Computed values

Be₂Sn₂As₃P in C2 was studied in HSE06, where its magnetic moment equals 0.00 μB/formula unit.

Within PBE+D3, Li₂Ca₃ in R3̄m is found to have a magnetic moment of 0.00 μB/formula unit.

Within PBEsol, UNiGa5 in P4/mmm (remark: not the ground state) is found to have a magnetic moment of 0.85 μB/formula unit.

Within r²SCAN+rVV10, HfTi₂O₆ in C2/m is found to have a magnetic moment of 0.00 μB/formula unit.

Within r2SCAN, bunsenite (NiO) is found to have a magnetic moment of 0.00 μB/formula unit.

Within HISS, FeCo2NiB2 in Fmm2 (remark: another spin order may be lower) is found to have a magnetic moment of 6.08 μB/formula unit.

Within r²SCANh, LiAlS2 in P41212 is found to have a magnetic moment of 0.00 μB/formula unit.

Within r2SCAN, YTa(BF₄)₂F₆ in P422 is found to have a magnetic moment of 0.00 μB/formula unit.

MgMoF₆ in R3̄ was studied in HSE06, where its magnetic moment equals 2.0 μB/formula unit.

Within PW91, L12 Ni₃Fe is found to have a magnetic moment of 4.63 μB/formula unit.

ErIr2In in Fm-3m was studied in r2SCAN (remark: 4f moments left out), where its magnetic moment equals 0.00 μB/formula unit.

Within PBEsol, hexagonal Mn3Ga in P63/mmc (remark: not the ground state) is found to have a magnetic moment of 3.49 μB/formula unit.